Calculated properties

compound, symmetry, theory, result
Sc₄Ba₃O₉, R-3m, DFT-r2SCAN, "unit cell volume (hexagonal axes, 48 atoms) 691.2 Å³; volume per atom 14.40 Å³"
bcc iron, Im-3m, DFT-PBEsol, unit cell volume 21.60 Å³; number of atoms in the cell 2
Au₂CsF₇, Cc, DFT-r2SCAN, unit cell volume 760.8 Å³; number of formula units Z 4
ordered Zr₀.₅Ti₀.₅Te₃, P-1, r2SCAN+D3(BJ), unit cell volume 452.6 Å³; number of atoms in the cell 16; volume per atom 28.29 Å³
NiPtZr₂Ge₂, R3m, SCAN+rVV10, "unit cell volume (hexagonal axes, 18 atoms) 320.3 Å³"
U2ZrB2N3, Cmmm, DFT-r2SCAN, unit cell volume (16 atoms) 188.8 Å³; volume per atom 11.80 Å³
VTa₂B₄, Immm, DFT-PBEsol, unit cell volume (Z = 2) 135.8 Å³
L12 Rh₃Ta, Pm-3m, PET-OMat-S (machine-learned potential), unit cell volume (4 atoms) 58.99 Å³
LiMoTa₂, P4/mmm, DFT-r2SCAN, unit cell volume 64.31 Å³; number of formula units Z 1; volume per atom 16.08 Å³
PbBrF, P4/nmm, "r2SCAN, at 300 K with vibrations", unit cell volume 139.1 Å³; number of atoms in the cell 6
CoRhZrTe6, P-31c, r2SCAN+rVV10, unit cell volume 485.3 Å³; number of atoms in the cell 18
Cs2CO3, P21/c, DFT-PBE, unit cell volume 547.0 Å³; number of formula units Z 4; volume per atom 22.79 Å³